Hf$_2$ZrN [#65]; Ziman's formula (on r2SCAN's electron-phonon coupling, with PBEsol's spin-orbit correction); d ln ρ$_e$-ph/dT at T = 300 K (r2SCAN, SOC-corrected where applicable): 0.391 % per K
LaIrGe$_3$ [#107]; Ziman's formula (on r2SCAN's electron-phonon coupling, with PBEsol's spin-orbit correction); d ln ρ$_e$-ph/dT at T = 300 K (r2SCAN, SOC-corrected where applicable): 0.358 % per K
RhSn [#62]; Ziman's formula (on r2SCAN's electron-phonon coupling, with PBEsol's spin-orbit correction); d ln ρ$_e$-ph/dT at T = 300 K (r2SCAN, SOC-corrected where applicable): 0.348 % per K
rocksalt tantalum monocarbide [#225], spin-orbit: if heavy; Ziman's formula (on r2SCAN's electron-phonon coupling, with PBEsol's spin-orbit correction); d ln ρ$_e$-ph/dT at T = 300 K (r2SCAN, SOC-corrected where applicable): 0.386 % per K
tungsten phosphide (WP) [#105]; Ziman's formula (on r2SCAN's electron-phonon coupling, with PBEsol's spin-orbit correction); d ln ρ$_e$-ph/dT at T = 300 K (r2SCAN, SOC-corrected where applicable): 0.394 % per K